Computed values

Compound	Symmetry	Case	Method	log10 of the free electron concentration in cm⁻³ at 300 K	log10 of the dissolved donor concentration in cm⁻³	E_C − E_F at 300 K [eV]
Ca3MgS4	R-3m	put: donor, on: cation, density: saturated, kelvin: 300, level: hse06-edges	py-sc-fermi, on r2SCAN's energies with HSE06's band edges	16.7	18.7	0.17